Calculated properties

| Compound | Space group | Theory | net magnetic moment μ [μ_B/atom] |
|---|---|---|---|
| Li4SnTe4 | Cmcm, orthorhombic | HSEsol | 0.0 |
| SrPa2O6 | Immm, orthorhombic | DFT-r2SCAN | 0.0 |
| Rb2VCl6 | Immm | r2SCAN+U+rVV10 | 0.1 |
| Sr3ScAs3 | Cmce | DFT-r2SCAN | 0.0 |
| KCuCrF6 | Pnma, orthorhombic | r2SCAN+U | 0.0 |
| Li2CaUF8 | I-4, tetragonal | r2SCAN+U | 0.2 |
| Mn2CoPd9 | P4/mmm, tetragonal | BEEF-vdW | 1.1 |
| Rb3Ce2PaSe6 | C2/m | r2SCAN+rVV10 | 0.3 |